DFT results

1. CsYZnSe3 in Cmcm: BEEF-vdW unit-cell volume (24 atoms) 762.5 Å³, volume per atom 31.77 Å³